Calculated properties

monoclinic Sr2PdPtH8 in C2/m / r²SCAN / unit cell volume 296.0 Å³ / number of atoms in the cell 24 / volume per atom 12.33 Å³
Ni2Pd4AgBi in P4/mmm / HSE06 / unit cell volume (8 atoms) 125.7 Å³
orthorhombic Y4Co3Zn in Pmm2 / GGA-PBEsol / unit cell volume (8 atoms) 161.4 Å³ / volume per atom 20.17 Å³
stannite Cu2CdGeSe4 / LDA / unit cell volume (16 atoms) 353.5 Å³
hexagonal Li2AuNbO4 in P-6m2 / MACE-MPA-0 (machine-learned potential) / unit cell volume (8 atoms) 115.8 Å³
triclinic Al8C2S5O3 in P1 / HSE06 / unit cell volume 291.6 Å³ / number of formula units Z 1
tetragonal Ba2MgCdAs4 in I-4m2 / mBEEF / unit cell volume 434.4 Å³ / number of atoms in the cell 16 / volume per atom 27.15 Å³
trigonal Hf3Ta2CrN6 in P3m1 / GGA-PBEsol / unit cell volume 126.9 Å³ / number of formula units Z 1
Ag3Br2Cl4 in C2/m / r²SCAN+rVV10 / unit cell volume (18 atoms) 454.0 Å³ / volume per atom 25.22 Å³
tetragonal BeCN2 in I-4m2 / TPSS / unit cell volume 76.90 Å³ / number of atoms in the cell 8 / volume per atom 9.612 Å³
hexagonal Sc3Si5 in P-62m / vdW-DF-C09 / unit cell volume 132.6 Å³ / number of atoms in the cell 8
NiAs-type PtSn in P63/mmc / r²SCAN / unit cell volume 81.43 Å³ / number of atoms in the cell 4 / volume per atom 20.36 Å³